Calculations on TiMoCr4 in F-43m with r2SCAN yield an ε′(633 nm) of 7.9 and an imaginary part of the relative permittivity at 633 nm of 54.
With r2SCAN, we obtain for lanthanum tin antimonide (La<sub>6</sub>SnSb) in P4/mmm an ε′(633 nm) of -11 and an imaginary part of the relative permittivity at 633 nm of 18.
With r2SCAN, we obtain for Pd4Au4Zn in I4/mmm an ε′(633 nm) of -7.7 and an imaginary part of the relative permittivity at 633 nm of 16.
With r2SCAN, we obtain for ZrCoIrGa in F-43m an ε′(633 nm) of 14 and an imaginary part of the relative permittivity at 633 nm of 12.
Calculations on Cu2PtSe4 in Imma with r2SCAN yield an ε′(633 nm) of 3.6 and an imaginary part of the relative permittivity at 633 nm of 17.
With r2SCAN, we obtain for Ti6Nb2Al in C2/m an ε′(633 nm) of -4.5 and an imaginary part of the relative permittivity at 633 nm of 23.
Calculations on calcium lanthanum silver silicide (CaLaAg<sub>4</sub>Si<sub>4</sub>) in P4/mmm with r2SCAN yield an ε′(633 nm) of 0.53 and an imaginary part of the relative permittivity at 633 nm of 15.
With r2SCAN, we obtain for Y<sub>2</sub>AuSn<sub>3</sub> intermetallic in Fmmm an ε′(633 nm) of -4.7 and an imaginary part of the relative permittivity at 633 nm of 27.
With r2SCAN, we obtain for Ba2Au4GeSi3 in P-4m2 an ε′(633 nm) of -4.4 and an imaginary part of the relative permittivity at 633 nm of 13.
Calculations on CuAu<sub>3</sub>In intermetallic in Pmmn with r2SCAN yield an ε′(633 nm) of -13 and an imaginary part of the relative permittivity at 633 nm of 8.4.
Calculations on Ca<sub>6</sub>Ni<sub>2</sub>Cu intermetallic in Immm with r2SCAN yield an ε′(633 nm) of -7.1 and an imaginary part of the relative permittivity at 633 nm of 10.
With r2SCAN, we obtain for CaNiAs in P63/mmc an ε′(633 nm) of -1.9 and an imaginary part of the relative permittivity at 633 nm of 5.0.